Simulation summary

r2SCAN predicts that Ba(N3)2 (space group P21/m) has an a-axis electron effective mass of 0.80 mₑ, an electron effective mass along the b axis of 1.2 mₑ and an effective mass of electrons along the ab-plane normal of 15 mₑ.
LDA gives CO$_2$ (space group Fm-3m) an electronic density of states near the Fermi level (within about 0.4 eV) of 0.555 states/eV per atom and a total energy with respect to the Pbcn structure of 3356 meV atom⁻¹.